DFT results

crystal, symmetry, functional, mean Al-site bond distance (CN = 6) [Å]
Al2Si2O7, P21/c, r2SCAN, 2.035